Simulation summary

[r²SCAN] Mg3ZrS4 (P6_3/mmc, no. 194): unit cell volume = 282.1 Å³, number of atoms in the cell = 16